Simulation summary

Ca₄PSe₂Br (P2/m); r2SCAN+rVV10; energy above the convex hull: 34 meV/atom; E_coh: 4.45 eV/atom; calculated density: 3.44 g cm⁻³
ZnHSe (C2/m); r2SCAN+rVV10; energy above the convex hull: 105 meV/atom; E_coh: 2.69 eV/atom; calculated density: 3.96 g cm⁻³
Cd3ZnO4 (Cmmm); r2SCAN; energy above the convex hull: 71 meV/atom; E_coh: 3.29 eV/atom; calculated density: 7.90 g cm⁻³
BaLa4Ti4O15 (P-3c1); r2SCAN; energy above the convex hull: 20 meV/atom; E_coh: 6.88 eV/atom; calculated density: 6.27 g cm⁻³
BaOsCl₆ (R3̄m); r2SCAN+rVV10; energy above the convex hull: 19 meV/atom; E_coh: 3.88 eV/atom; calculated density: 4.45 g cm⁻³; spin-orbit-corrected formation energy per atom: -1.532 eV/atom
Na₂CeCu₂S₄ (C2/m); r2SCAN; energy above the convex hull: 1 meV/atom; E_coh: 4.15 eV/atom; calculated density: 4.03 g cm⁻³
BN₂S₂OF₇ (P2₁/m); r2SCAN+rVV10; energy above the convex hull: 255 meV/atom; E_coh: 3.94 eV/atom; calculated density: 2.52 g cm⁻³
RbKMgCl₄ (I4mm); r2SCAN+rVV10; energy above the convex hull: 11 meV/atom; E_coh: 3.55 eV/atom; calculated density: 2.52 g cm⁻³
Tl2UF7 (C2/c); r2SCAN+U; energy above the convex hull: 0.0 meV/atom; calculated density: 7.22 g cm⁻³
sinnerite (Cu₆As₄S₉); r2SCAN; energy above the convex hull: 32 meV/atom; E_coh: 3.50 eV/atom; calculated density: 4.46 g cm⁻³; vs measured: density 4.46 g/cm³ (sinnerite, synthetic, calculated from cell, X-ray cell)
Cs₂PbCdBr₆ (Fm3̄m); r2SCAN+rVV10; energy above the convex hull: 22 meV/atom; E_coh: 2.96 eV/atom; calculated density: 4.82 g cm⁻³; spin-orbit-corrected formation energy per atom: -1.443 eV/atom
SrS₄O₁₃ (C2/c); r2SCAN; energy above the convex hull: 0.0 meV/atom; E_coh: 4.40 eV/atom; calculated density: 2.89 g cm⁻³
Pb₂MoO₃F₄ (Cc); r2SCAN; energy above the convex hull: 0.0 meV/atom; E_coh: 4.69 eV/atom; calculated density: 7.22 g cm⁻³; spin-orbit-corrected formation energy per atom: -2.287 eV/atom
HfHTeCl (R3m); r2SCAN+rVV10; energy above the convex hull: 0.0 meV/atom; E_coh: 4.42 eV/atom; calculated density: 7.23 g cm⁻³; spin-orbit-corrected formation energy per atom: -1.204 eV/atom
Ba₃Ge₄ (Cmmm); r2SCAN; energy above the convex hull: 0.0 meV/atom; E_coh: 3.77 eV/atom; calculated density: 5.27 g cm⁻³
KAtCl₄ (I4/mcm); r2SCAN+rVV10; energy above the convex hull: 0.0 meV/atom; calculated density: 3.43 g cm⁻³; spin-orbit-corrected formation energy per atom: -1.202 eV/atom